First-principles data

DFT (r2SCAN) gives Y2Co14Ga3 (space group R3m) a volume of the unit cell (hexagonal axes, 57 atoms) of 748.4 Å³.

PET-OMat-S+D3(BJ) (machine-learned potential) gives β-Bi2O3 a volume of the unit cell (Z = 4) of 337.8 Å³.

DFT (PBEsol) predicts that Cs2LiSb (space group F-43m) has a volume of the unit cell of 587.3 Å³ and a number of atoms in the cell of 16.

DFT (r2SCAN) predicts that CaInLiS3 (space group C2/m, monoclinic) has a volume of the unit cell (Z = 4) of 483.1 Å³.

DFT (r2SCAN) gives PbZnSeTe (space group P3m1) a volume of the unit cell (12 atoms) of 394.1 Å³.

DFT-LDA gives Cd2HfO6Sn (space group R3, rhombohedral) a volume of the unit cell (hexagonal axes, 30 atoms) of 367.4 Å³.

DFT (PBEsol) gives RuPN (space group Cm) a volume of the unit cell (24 atoms) of 271.7 Å³ and a volume per atom of 11.32 Å³.

SevenNet-0 (machine-learned potential) predicts that Co6FeNi6Ru (space group Amm2, orthorhombic) has a volume of the unit cell of 311.1 Å³ and a number of formula units Z of 2.

Stillinger-Weber (force field) predicts that Hg2Zn3S5 (space group R3m) has a volume of the unit cell (hexagonal axes) of 654.5 Å³ and a number of formula units Z of 3.

MS0 predicts that LaCrRh6 (space group P4/mmm) has a volume of the unit cell of 120.3 Å³ and a number of atoms in the cell of 8.

r2SCAN+rVV10 gives RuZnB (space group Fddd) a volume of the unit cell of 581.8 Å³, a number of formula units Z of 16 and a volume per atom of 12.12 Å³.

DFT (PBEsol) gives CdHg2Se6Zn3 (space group Pmm2, orthorhombic) a volume of the unit cell of 305.0 Å³, a number of atoms in the cell of 12 and a volume per atom of 25.41 Å³.

DFT (r2SCAN) predicts that GaOSc (space group I4/mmm, tetragonal) has a volume of the unit cell (12 atoms) of 206.2 Å³ and a volume per atom of 17.18 Å³.

r2SCAN+rVV10 gives CuMo2PtS6 (space group P2/m, monoclinic) a volume of the unit cell of 1470 Å³, a number of atoms in the cell of 80 and a volume per atom of 18.37 Å³.

PET-MAD-S 1.6 (machine-learned potential) predicts that bcc Bi has a volume of the unit cell (2 atoms) of 61.98 Å³.

DFT (r2SCAN) gives BeMg3SeTe3 (space group P3m1) a volume of the unit cell of 232.0 Å³ and a number of atoms in the cell of 8.

DFT (r2SCAN) gives AuMn (space group P4/mmm, tetragonal) a volume of the unit cell (Z = 1) of 32.90 Å³.

hybrid DFT (HSE06) gives CInZr3 (space group Pm-3m, cubic) a volume of the unit cell of 94.20 Å³ and a number of atoms in the cell of 5.

PET-OMat-S (machine-learned potential) predicts that B4Ir2Ti (space group Immm, orthorhombic) has a volume of the unit cell (14 atoms) of 133.8 Å³.

SevenNet-0 (machine-learned potential) predicts that HfO8Ti2Zr (space group Imm2, orthorhombic) has a volume of the unit cell of 285.0 Å³, a number of formula units Z of 2 and a volume per atom of 11.87 Å³.

DFT (PBEsol) predicts that BaCdF6Sr (space group Imm2, orthorhombic) has a volume of the unit cell of 287.2 Å³, a number of atoms in the cell of 18 and a volume per atom of 15.95 Å³.

DFT (PBEsol) gives hcp Pd a volume of the unit cell (2 atoms) of 29.34 Å³.

DFT (r2SCAN) gives Sr3Ca13 (space group Amm2) a volume of the unit cell (32 atoms) of 1458 Å³ and a volume per atom of 45.55 Å³.

DFT (PBEsol) predicts that Ir2MnPr2 (space group C2/m, monoclinic) has a volume of the unit cell (20 atoms) of 394.0 Å³.

DFT (r2SCAN) predicts that InN5Ti4 (space group C2/m, monoclinic) has a volume of the unit cell of 1351 Å³ and a number of atoms in the cell of 120.

DFT (r2SCAN) predicts that AmBrF (space group P4/nmm) has a volume of the unit cell of 130.0 Å³ and a number of atoms in the cell of 6.

DFT (PBE) predicts that Cl4CrNa2 (space group P21/c, monoclinic) has a volume of the unit cell of 328.7 Å³ and a number of atoms in the cell of 14.

DFT (r2SCAN) gives Bi16CrO56Ti15 (space group P-1, triclinic) a volume of the unit cell of 1122 Å³ and a number of atoms in the cell of 88.

r2SCAN+U gives Mn2CrRuO6 (space group R3) a volume of the unit cell (hexagonal axes) of 320.1 Å³ and a number of atoms in the cell of 30.

DFT (r2SCAN) predicts that Au2SrZn4 (space group P42/mnm, tetragonal) has a volume of the unit cell (Z = 2) of 261.8 Å³.

DFT (PBEsol) gives Co6Mg3Al2Si (space group Immm) a volume of the unit cell (24 atoms) of 282.4 Å³.

hybrid DFT (HSE06) gives ordered Ba0.5Sr0.5Se0.25Te0.75 (space group Cmmm, orthorhombic) a volume of the unit cell of 622.7 Å³, a number of atoms in the cell of 16 and a volume per atom of 38.92 Å³.